DFT results

wolframite-type MgMoO4 (space group P2/c), carbon incorporated on the oxygen sublattice, Wyckoff position 4g (0.28, 0.39, 0.06) by r2SCAN with HSE06 band edges (remark: further charges may be stable) -> (+/0) charge transition level above the VBM 3.27 eV, (+/0) charge transition level below the CBM 0.68 eV
chalcopyrite CuAlS2, tungsten incorporated on the aluminum sublattice, 1 out of 8 by HSE06 hybrid DFT (remark: doubtful) -> calculated widest band gap in the vicinity of the Fermi level 1.116 eV; vs measured: undoped CuAlS2 (chalcopyrite, I-42d): band gap = 3.5 eV (direct)
AlBiO4 (space group Cmmm), neutral Al vacancy, 24-atom cell, from the pure elements by HSE06 hybrid DFT (remark: doubtful: it includes the strain energy of another functional's geometry) -> formation enthalpy 14.2 eV
CdSiN2 (space group I-42d), at 15 gigapascals by HISS -> calculated bandgap energy 4.2 eV
RuO2(110) [P42/mnm]/GaSe(0001) [P-6m2] junction by r2SCAN+rVV10 -> minimum distance across the interface d_min 3.03 Å, dipole-induced potential shift at the interface 0.198 eV
K4HfSe4 (space group P42/nmc) by r2SCAN+rVV10 -> Vzz at the K nucleus -0.90 ×10²¹ V/m², EFG asymmetry parameter η at the K site 0.91, magnitude of CQ(K) 1.31 MHz, highest pure quadrupole resonance frequency of potassium 0.743 MHz, Vzz at the Hf nucleus 0.38 ×10²¹ V/m², EFG asymmetry parameter η at the Hf site 0.00
Li4FeO(PO4)2 (space group C2/m) by r2SCAN+U -> net magnetization 0.2 Bohr magnetons per atom
KGd(CO3)F2 (space group Fddd) by r2SCAN meta-GGA -> shortest C–O bond length 1.28 Å, shortest Gd–F bond length 2.27 Å, shortest K–F bond length 2.53 Å
Ni2Pt6Zn (space group P42/mnm) by r2SCAN meta-GGA -> Vzz at the Ni nucleus 5.02 ×10²¹ V/m², EFG asymmetry parameter η at the Ni site 0.53, magnitude of CQ(Ni) 19.7 MHz, highest pure quadrupole resonance frequency of nickel 10.3 MHz, Vzz at the Zn nucleus -2.33 ×10²¹ V/m², EFG asymmetry parameter η at the Zn site 0.30
NaTl2RhCl6 (space group Fm-3m) by r2SCAN+rVV10 -> shortest Rh–Cl bond length 2.33 Å, shortest Na–Cl bond length 2.64 Å, shortest Tl–Cl bond length 3.52 Å
Ta6Nb2Au (space group C2/m) by r2SCAN meta-GGA -> second-order elastic constant C11 297 GPa, second-order elastic constant C12 162 GPa, second-order elastic constant C13 146 GPa, second-order elastic constant C22 278 GPa, second-order elastic constant C23 153 GPa, second-order elastic constant C33 284 GPa
SrNiOsO6 (space group P312) by r2SCAN+U -> electron DOS effective mass 0.47 m₀, conduction band effective density of states Nc at 300 K 8e+18 cm^-3, spacing of the two lowest conduction bands in the spin channel of the CBM 0.62 eV, energy separation to the opposite-spin conduction band minimum 0.14 eV, mh 3.2 m₀, effective hole mass for density of states calculations 3.2 m₀
PbCdSn2Br8 (space group P2/m) by r2SCAN+rVV10 -> Vzz at the Pb nucleus -6.93 ×10²¹ V/m², EFG asymmetry parameter η at the Pb site 0.86, Vzz at the Cd nucleus 2.08 ×10²¹ V/m², EFG asymmetry parameter η at the Cd site 0.35, Vzz at the Sn nucleus -1.70 ×10²¹ V/m², EFG asymmetry parameter η at the Sn site 0.71
(11-20)-oriented ZnNbF6 surface (space group R-3), 10.5 Å slab by r2SCAN meta-GGA -> surface energy γ 0.6 J/m²
Y3Ni6Al2 (space group Im-3m) by fully quasi-harmonic phonons in HSE06 (with r2SCAN's k-mesh correction) -> mean linear thermal expansivity at T = 300 K from fully quasi-harmonic HSE06 phonons 12.1 ppm/°C
Pd6Ga2As (space group P-62m) by r2SCAN meta-GGA -> compression modulus 162 GPa